Computed values

At the GGA-PBEsol level, Be1 S2 Te2 Zn3 in Amm2 shows an E$_{form}$ of -0.55 eV per atom.
According to PET-OMat-S (machine-learned potential), TaMnPd6 in P4/mmm has an E$_{form}$ of -0.42 eV per atom.
According to r2SCAN+rVV10, Ce1 Pu3 S8 Tl4 in R$\bar{3}$m has an E$_{form}$ of -1.56 eV per atom.
According to PET-MAD-S 1.6 (machine-learned potential), ordered Ba$_{0.75}$Sr$_{0.25}$AuSn in C2/m has an E$_{form}$ of -0.80 eV per atom.
At the r2SCAN+rVV10 level, Te3 Y1 Zr2 in P$\bar{6}$m2 shows an E$_{form}$ of -1.21 eV per atom.
According to GGA-PBEsol, Ag1 K1 O2 in C2/c has an E$_{form}$ of -0.72 eV per atom.
According to r²SCAN, HfZrCo4B4 in P4/mmm has an E$_{form}$ of -0.62 eV per atom.
According to OFR2, ordered HfTa$_{0.5}$Nb$_{0.5}$N$_{2}$ in P3m1 (remark: doubtful: it includes the strain energy of another functional's geometry) has an E$_{form}$ of -1.63 eV per atom.
According to GGA-PBEsol, RbInMo$_{2}$O$_{8}$ (rubidium indium molybdate) in P$\bar{3}$m1 has an E$_{form}$ of -1.99 eV per atom.
According to HSE06+D3, Al1 Be2 Cu1 Te4 in Pmn2$_{1}$ has an E$_{form}$ of -0.41 eV per atom.
At the PBEsol+D3(BJ) level, Br6 K1 La1 Li2 in R3 (remark: doubtful: it includes the strain energy of another functional's geometry) shows an E$_{form}$ of -1.98 eV per atom.
According to HSEsol, Ti7Sn16TeO48 in Cmmm has an E$_{form}$ of -2.14 eV per atom.
According to r²SCAN, Cu1 La1 O3 in Pm$\bar{3}$m has an E$_{form}$ of -2.28 eV per atom.
According to r²SCAN, Al1 Fe2 Zr1 in Pmma has an E$_{form}$ of -0.24 eV per atom.
At the r2SCAN+U level, Tl2CuAsO4 in P21/c shows an E$_{form}$ of -1.16 eV per atom.
At the LDA level, Cu2 Rb1 S4 V1 in Ama2 shows an E$_{form}$ of -0.88 eV per atom.